At the r2SCAN meta-GGA level, Hf2ZrNi4Sb4 [I-42m] shows an effective mass of electrons of 0.85 m₀.
At the HSE06 hybrid DFT level, orthorhombic francium gadolinium copper sulfide (FrGd₂CuS₄) [Cmcm, orthorhombic] shows a calculated smallest valence-to-conduction band separation at the same k-point of 1.91 eV and a calculated electronic band gap E_g with SOC included of 1.87 eV.
At the r2SCAN meta-GGA level, rhombohedral Nd-Pt compound Nd₃Pt₂ [R3̄, rhombohedral] shows a width of the energy range where the principal components of Re ε differ in sign of 0.00 eV and an average interband contribution to Im(ε) in the 800–2500 nm range of 43.
According to r2SCAN meta-GGA, rhombohedral calcium indium titanium oxide (CaIn₂TiO₆) [R3, rhombohedral] (T = 600 K) has a cubic anharmonic force as a percentage of the harmonic force at classical thermal displacements of 23, a percentage contribution of four-phonon processes to the scattering of heat-carrying phonons of 10 and a percentage contribution of tunneling to thermal conductivity of 17.